First-principles data

Ba10GdY4Cu15O35 (Pmmm, No. 47) by r2SCAN => conventional cell volume (Z = 1) 861.2 Å³, volume per atom 13.25 Å³
RbKZn2P2 (P-3m1, No. 164) by PBEsol => volume of the conventional unit cell 147.4 Å³, number of atoms in the cell 6, volume per atom 24.57 Å³
Ta3V4Sn3C5 (R3m, No. 160) by r2SCAN => volume of the conventional unit cell (hexagonal axes, 45 atoms) 599.0 Å³
rhombohedral KIO3 (R3m, No. 160) by r2SCAN => conventional cell volume (hexagonal axes) 268.1 Å³, number of formula units Z 3
FeVSe3 (P1, No. 1) by r2SCAN+rVV10 => cell volume 215.4 Å³, number of atoms in the cell 10
Ti2Sb2TeSe (Imm2) by r2SCAN => cell volume 268.1 Å³, number of formula units Z 2
Mo3Se5Te (Cm) by PET-OMAD-S+D3(BJ) (machine-learned potential) => unit cell volume (18 atoms) 347.5 Å³
CaAg4Sb (F-43m) by PBEsol => unit-cell volume 486.6 Å³, number of formula units Z 4
ZrS2Cl2 (C2/m, No. 12) by PBE => unit cell volume 568.0 Å³, number of atoms in the cell 20
KAg2TaS4 (I-42m, No. 121) by r2SCAN+rVV10 => unit-cell volume 388.5 Å³, number of atoms in the cell 16
HgMg2S3 (P3m1, No. 156) by LDA => cell volume 136.5 Å³, number of formula units Z 1
Sr2Ag2PAs (P-6m2, No. 187) by HSE06 => unit cell volume 145.5 Å³, number of formula units Z 1
La4YIn (P21/m, No. 11) by r2SCAN => cell volume V (Z = 2) 401.3 Å³
Li6H5F (C2/m, No. 12) by r2SCAN => conventional cell volume 193.4 Å³, number of atoms in the cell 24
BaMgRh2 (R-3m, No. 166) by r2SCAN => unit cell volume (hexagonal axes, 12 atoms) 300.0 Å³, volume per atom 25.00 Å³
NaTa7Sn2C6 (R3m, No. 160) by r2SCAN => unit cell volume (hexagonal axes, Z = 3) 663.4 Å³
Nb4CoNi5Al2 (Amm2) by HSE06 => volume of the conventional unit cell 315.8 Å³, number of atoms in the cell 24
Cs2TlGdF6 (Fm-3m, No. 225) by r2SCAN => volume of the unit cell 919.6 Å³, number of atoms in the cell 40
BeCdHgSe3 (Cm, No. 8) by r2SCAN => conventional cell volume (Z = 2) 295.1 Å³, volume per atom 24.60 Å³
Zn4TeSe3 (P-43m) by PBEsol => unit cell volume (8 atoms) 190.1 Å³
PbSnTeSe (Cm, No. 8) by r2SCAN+rVV10 => volume of the conventional unit cell (Z = 4) 494.8 Å³
Ca2Y2Bi3 (R-3m, No. 166) by r2SCAN+rVV10 => volume of the unit cell (hexagonal axes, Z = 3) 749.9 Å³
LiSi2 (I4/mcm, No. 140) by PET-OMat-S (machine-learned potential) => unit-cell volume (12 atoms) 171.8 Å³
AuAg6 (R-3) by PBEsol => unit-cell volume (hexagonal axes, Z = 3) 350.2 Å³